Zr2Ir2Sn (P4/mbm) | DFT (r2SCAN) | energy above the ground-state hull: 62 meV/atom | cohesive energy Ec: 6.60 eV/atom | electronic DOS g(EF): 0.21 per eV per atom | unrenormalized Sommerfeld coefficient γ0: 2.45 mJ/(mol K²) | crystal density: 11.99 g cm⁻³ | heat of formation with spin-orbit effects included: -0.814 eV/atom